Ag(C4H4N2)(NO2) [C2/c] was studied in r²SCAN+rVV10, where its cell volume V equals 570.1 Å³ and its number of formula units Z equals 4. Within r²SCAN+rVV10, TiVO4(NO3) [No. 11] is found to have a conventional cell volume of 264.4 Å³, a number of formula units Z of 2 and a volume per atom of 13.22 Å³.